| formula | symmetry | case | method | remark | Seebeck coefficient at 900 K (doping 1e+18 per cm³) [μV/K] | Seebeck coefficient at 900 K (doping 1e+19 per cm³) [μV/K] | Seebeck coefficient at 900 K (doping 1e+20 per cm³) [μV/K] | Seebeck coefficient at 900 K (doping 1e+21 per cm³) [μV/K] |
|---|---|---|---|---|---|---|---|---|
| SnGaCa | No. 194 | negative charge carriers (e⁻) | r2SCAN+SOC | The undoped crystal's own electrons and holes change the coefficient by 10 μV/K or more up to 10²¹ per cm³ at 300 K, up to 10²¹ at 600 K and up to 10²¹ at 900 K, and the second set's often at heavier doping and lower temperature too. Those values hang on the overlap, and on giving electrons and holes the same relaxation time. r2SCAN can close a real gap. HSE06 gives these bands no gap | -36 | -37 | -40 | -55 |